* ZnMnTa2O8 (space group C2): r2SCAN+U shifted to the HSE06 gap threshold energy for direct absorption of 1 per micrometer 3.20 eV, theoretical absorption onset energy minus bandgap 0.10 eV, threshold energy for direct absorption of 10 per micrometer 3.64 eV, absorption coefficient at 589 nm from direct transitions 0.00 per μm, ideal solar cell efficiency for a 0.5 μm thick absorber with direct absorption only 2.8 %
* YbGa2Se4 (ytterbium gallium selenide) (space group Cccm): r2SCAN+rVV10 electron occupation of the 5d subshell per ytterbium atom 1.4, ytterbium 4f band centre (filled states only, Fermi level at zero) -0.06 eV, electron occupation of the 4s subshell per gallium atom 1.0, gallium 4s band centre (filled states only, Fermi level at zero) -8.54 eV, electron occupation of the 4p subshell per gallium atom 1.7
* low-temperature covellite (copper(II) sulphide): r2SCAN with spin–orbit coupling (remark: The undoped crystal's own electrons and holes change the coefficient by 10 μV/K or more up to 10²¹ per cm³ at 300 K, up to 10²¹ at 600 K and up to 10²¹ at 900 K, and the second set's often at heavier doping and lower temperature too. Those values hang on the overlap, and on giving electrons and holes the same relaxation time. r2SCAN can close a real gap. HSE06 gives these bands no gap) undoped thermopower S at 300 K with relaxation time inversely proportional to the DOS 2 μV/K, undoped thermopower S at 900 K with relaxation time inversely proportional to the DOS 5 μV/K
* La4Ti3O12 (lanthanum titanium oxide) (space group R-3): DFT (r2SCAN) B0 165 GPa